DFT results

At the r2SCAN+rVV10 level, CH$_{2}$N$_{6}$O$_{2}$ (space group No. 2) shows an effective mass of electrons of 7.00 m_0. According to r2SCAN and r2SCAN+rVV10, MgSe (space group No. 160) has a highest polar LO phonon frequency of 346 1/cm. According to hybrid DFT (HSE06), Ga$_\text{Ge}$ in Al$_{2}$Ge$_{2}$O$_{7}$ (space group No. 15) has a donor level (+/0) above E$_{v}$ of 0.71 eV, a donor level (+/0) below E$_{c}$ of 4.91 eV, an acceptor level (0/-) above E$_{v}$ of 1.60 eV and an acceptor level (0/-) below E$_{c}$ of 4.02 eV. At the DFT (r2SCAN) level, Rh$_{3}$Sn$_{4}$Sr$_{2}$Zn (space group No. 115) shows an average volume of strontium atoms by Bader partitioning of 19.2 Å^3, an average volume of rhodium atoms by Bader partitioning of 24.6 Å^3, an average volume of zinc atoms by Bader partitioning of 18.1 Å^3 and an average volume of tin atoms by Bader partitioning of 24.0 Å^3. According to r2SCAN+rVV10 shifted to the HSE06 gap, C$_{24}$H$_{34}$Cl$_{4}$N$_{2}$O$_{4}$Ti (space group No. 2) has an energy at which direct absorption first reaches 1 per micrometre of 2.88 eV, a computed offset of the absorption onset above the band gap of 0.11 eV, an energy at which direct absorption first reaches 10 per micrometre of 2.89 eV, a direct-transition absorption coefficient α(589 nm) of 0.00 per μm and a photovoltaic efficiency limit of a 0.5 μm film from direct optical transitions of 5.7 %. At the hybrid DFT (HSE06) level, the O 1s core level of CuMnO$_{2}$ (space group No. 12) shows a binding energy relative to the valence band maximum of 528.49 eV. At the DFT (r2SCAN) level, IrRhZnZr (space group No. 216) shows a σ$_{abs}$/V for a small spherical nanoparticle in water at λ = 400–700 nm of 14 μm²/μm³ and a σ$_{abs}$/V for a small spherical nanoparticle in water at λ = 700–1350 nm of 4.1 μm²/μm³. At the DFT (r2SCAN) level, KNiRhS$_{3}$ (space group No. 11) shows an E$_{f}$ of -0.77 eV/atom. At the HSE06+D3(BJ) level, C6H8Ga2O4 (space group P-1) (remark: doubtful) shows a hole effective mass (harmonic mean over directions) of 1.207 m_0. At the DFT (r2SCAN) level, KO8PrSe2 (space group P2_1/c) (remark: 4f levels left out) shows a band-gap shift per unit pressure of 14.8 meV/GPa, a computed dE_g/d ln V of -0.58 eV, a computed dE_g^dir/d ln V of -0.58 eV and a bulk modulus of elasticity of 39.3 GPa. According to PET-MAD-S 1.6+D3(BJ) (machine-learned potential), Al$_{4}$Ga$_{4}$Se$_{7}$Te (space group No. 156) (under biaxial strain of +1.5% in the (0001) plane) has a volume per atom of 25.8 Å3/atom. At the HISS level, neutral V$_\text{Ba}$ in BaH$_{4}$Ti (space group No. 166) (42-atom supercell) (remark: doubtful: the cells may differ in a second way, such as a distortion that only some of them made, so their differences needn't come from the stated change) shows an electronic density of states near the Fermi level (within about 0.4 eV) of 0.004 states/eV per atom.